Calculated properties

We ran LDA on Zn4Se3Te [P3m1] and found that its volume of the conventional unit cell is 185.4 Å³, its number of atoms in the cell is 8 and its volume per atom is 23.17 Å³.

When Cd₃Te₂Se [Cc, monoclinic] is calculated with r2SCAN+rVV10, the volume of the conventional unit cell (Z = 4) is 777.6 Å³.

We ran r2SCAN on TmAg₂Zn [Fm3̄m, cubic] and found that its conventional cell volume (16 atoms) is 301.3 Å³.

When ordered Sr₀.₅Ca₀.₅NiO₂ [I4/mmm, tetragonal] is calculated with r2SCAN, the volume of the unit cell is 195.4 Å³, the number of atoms in the cell is 16 and the volume per atom is 12.21 Å³.

When In₂Al₂As₃Sb [Pm, monoclinic] is calculated with PET-MAD-S 1.6 (machine-learned potential), the volume of the unit cell is 217.1 Å³ and the number of formula units Z is 1.

When Ca2GdIr2Ga7 [R-3m] is calculated with PBE+U, the unit cell volume (hexagonal axes, Z = 3) is 699.5 Å³.

When alpha-KLuW₂O₈ is calculated with RPBE, the unit cell volume is 671.5 Å³ and the number of atoms in the cell is 48.

We ran PET-MAD-S 1.6+D3(BJ) (machine-learned potential) on ordered Ga₀.₅Al₀.₅P₀.₅Sb₀.₅ [R3m, rhombohedral] and found that its volume of the unit cell (hexagonal axes, 12 atoms) is 289.2 Å³.

When AuCu [Pm3̄m, cubic] is calculated with optB88-vdW, the conventional cell volume is 30.24 Å³, the number of atoms in the cell is 2 and the volume per atom is 15.12 Å³.

When PdS [P42/mmc] is calculated with PET-OMat-S (machine-learned potential), the unit cell volume is 77.23 Å³, the number of formula units Z is 2 and the volume per atom is 19.31 Å³.

When InGaSb2 [P3m1] is calculated with PBEsol, the conventional cell volume (4 atoms) is 126.3 Å³ and the volume per atom is 31.57 Å³.

We ran r2SCAN on Ti₅TaZn₄ [P4/mmm, tetragonal] and found that its cell volume V (10 atoms) is 159.0 Å³.